First-principles data

We ran r2SCAN+rVV10 on As<sub>2</sub>P (#12) and found that its average As Bader charge is 0.10 e and its average P Bader charge is -0.21 e.
When La<sub>2</sub>Ir<sub>4</sub>AuAs<sub>3</sub> (lanthanum iridium gold arsenide) (#115) is calculated with r²SCAN, the average La Bader charge is 1.65 e, the average Ir Bader charge is -0.68 e, the average Au Bader charge is -0.40 e and the average As Bader charge is -0.07 e.
When LiLa<sub>2</sub>MoO<sub>6</sub> (lithium lanthanum molybdenum oxide) (#14) is calculated with r2SCAN+U, the average Li Bader charge is 0.91 e, the average La Bader charge is 2.16 e, the average Mo Bader charge is 2.59 e and the average O Bader charge is -1.30 e.
When Na<sub>2</sub>CuAlAs<sub>2</sub> (sodium copper aluminum arsenide) (#72) is calculated with r²SCAN, the average Na Bader charge is 0.83 e, the average Cu Bader charge is 0.10 e, the average Al Bader charge is 2.02 e and the average As Bader charge is -1.89 e.
When Y2Pt3InGa4 (P-4m2) is calculated with r²SCAN, the average Y Bader charge is 1.81 e, the average Pt Bader charge is -1.58 e, the average In Bader charge is 0.22 e and the average Ga Bader charge is 0.23 e.
We ran r²SCAN on Ti<sub>2</sub>Mn<sub>2</sub>Fe<sub>2</sub>GeSi (#115) and found that its average Ti Bader charge is 1.11 e, its average Mn Bader charge is 0.06 e, its average Fe Bader charge is -0.30 e, its average Ge Bader charge is -0.91 e and its average Si Bader charge is -0.84 e.
We ran r²SCAN on intermetallic VPd<sub>9</sub>Zn<sub>2</sub> (#123) and found that its average V Bader charge is 1.32 e, its average Pd Bader charge is -0.27 e and its average Zn Bader charge is 0.55 e.
We ran r²SCAN on BaMg2Ag (R3m) and found that its average Ba Bader charge is 1.11 e, its average Mg Bader charge is 0.84 e and its average Ag Bader charge is -2.80 e.